Compound	Symmetry	System	Functional	Remark	Result
Cr₄SnS₈	F4̄3m	at 600 K	r2SCAN meta-GGA	-	cubic anharmonic force as a percentage of the harmonic force at classical thermal displacements 24; 100 × τ_4ph⁻¹/τ_total⁻¹ for heat-carrying modes 9; percent of lattice heat conduction due to interband phonon tunneling 3
VInSbF₆	P3	spins 120° spiral	DFT (PBEsol)	-	total magnetic moment per atom 0.00 μ_B/atom
Ag₃Al₅	Cm	-	r2SCAN meta-GGA	-	DOS(EF) 0.22 per eV per atom
FeIr₄	I4/m	(110) surface, top layer a half layer of Fe, then Ir	r2SCAN meta-GGA	-	surface energy per unit area 3.00 J/m²
Ni₇InP₂	I4/mmm	-	r2SCAN meta-GGA	-	unscreened free-carrier plasma energy ħω_p 4.07 eV; minimum principal-axis bare plasma energy ħω_p,min 3.96 eV; first (lowest) plasmon energy 18.60 eV; plasmonic quality factor −ε1/ε2 at 633 nm 0.34; solar absorptance of an opaque sample 38 %; daylight transmittance of a 10 nm film 27 %
AgNb2PS10	C2/c	(100) surface, ending in S over Ag	r²SCAN+rVV10	-	isotropic part of the surface stress tensor (positive for tension) -0.2 N/m
Cd3MgS2Te2	Pmm2	-1.6% biaxial strain in the (100) plane	r2SCAN meta-GGA	-	atomic volume 28.9 Å³ per atom
Fe₃GaAl₂	P4/mmm	-	r2SCAN meta-GGA	doubtful: it relaxed to a cell whose proportions differ from the given one's by over 8%	total magnetic moment per atom 1.02 μ_B/atom
C6H8N2O2Te	P21/c	-	HSE06+D3(BJ)	doubtful: it includes the strain energy of another functional's geometry	ΔEf -0.10 eV atom⁻¹
HfNbGa₂	Amm2	-	r2SCAN meta-GGA	-	CIE L* 74; CIELAB a* 2; b* (CIELAB color) 5; CIELAB chroma C* 6
Ba₂LiO₂Br	R3̄m	-	r²SCAN+D4	-	lowest zone-centre optic mode frequency (negative when imaginary) 41.29 cm⁻¹; relative permittivity εr (electronic contribution, averaged over directions) 3.184; mean long-wavelength refractive index 1.784; birefringence Δn (ne − no) -0.128
ordered AgInSe₁.₅S₀.₅	C2	hydrogen interstitial (Hᵢ), in the growth that favours it most	r²SCAN+rVV10 with HSE06 band edges	-	formation energy at the VBM for charge state +1 0.51 eV; formation energy at the VBM for charge state 0 1.66 eV; formation energy at the VBM for charge state -1 3.14 eV